Q: What does DFT-PBEsol give for hafnium silicate (Fmmm)?
A: The conventional cell volume (Z = 8) is 1127 Å³.

Task: estimate the DFT (r2SCAN) result for Ta2GaGe (P6_3/mmc).
Answer: unit-cell volume 143.9 Å³, number of atoms in the cell 8 and volume per atom 17.98 Å³

Q: What does r2SCAN+rVV10 give for Zn2AuAlTe4 (Pmn2_1)?
A: The conventional cell volume (Z = 2) is 462.4 Å³.

Q: What does DFT (r2SCAN) give for SrZn3O4 (P6_3mc)?
A: The conventional cell volume (Z = 2) is 219.7 Å³.

Q: What does r2SCAN+rVV10 give for CsRb2K(TeO3)2 (P-3)?
A: The volume of the conventional unit cell is 262.9 Å³ and the number of atoms in the cell is 12.

Task: estimate the DFT-PBEsol result for In2TeS (Fmmm).
Answer: volume of the unit cell 888.6 Å³, number of formula units Z 8 and volume per atom 27.77 Å³

Task: estimate the DFT (r2SCAN) result for Sc3MgO (Pm-3m).
Answer: unit cell volume (Z = 1) 89.85 Å³ and volume per atom 17.97 Å³

Q: What does rVV10 give for ZrWS3Se (P3m1)?
A: The cell volume is 128.1 Å³ and the number of atoms in the cell is 6.

Q: What does PET-OMAD-S (machine-learned potential) give for Ca6P3Br2Cl (P31m)?
A: The unit cell volume is 344.0 Å³ and the number of atoms in the cell is 12.

Task: estimate the DFT-PBE result for SrV12Mn16 (I-42m).
Answer: unit cell volume (58 atoms) 754.0 Å³ and volume per atom 13.00 Å³

Q: What does hybrid DFT (HSE06) give for ZnMn2O3 (P-3m1)?
A: The unit cell volume (Z = 1) is 62.94 Å³.

Q: What does SevenNet-l3i5 (machine-learned potential) give for NaNbO3 (Pm-3m)?
A: The unit-cell volume (5 atoms) is 64.44 Å³.

Task: estimate the PBE+D3(BJ) result for Ga3Al3As2PSb3 (P31m).
Answer: unit-cell volume (12 atoms) 302.8 Å³ and volume per atom 25.23 Å³

Task: estimate the r2SCAN+rVV10 result for SrBi2Te4 (R-3m).
Answer: unit cell volume (hexagonal axes) 751.2 Å³ and number of formula units Z 3

Q: What does PBE+D3(BJ) give for NbReSSe3 (P3m1)?
A: The unit cell volume (Z = 1) is 117.7 Å³ and the volume per atom is 19.61 Å³.

Task: estimate the r2SCAN+U+rVV10 result for MgTiSeCl3 (P2_1/m).
Answer: volume of the unit cell (Z = 2) 272.6 Å³ and volume per atom 22.72 Å³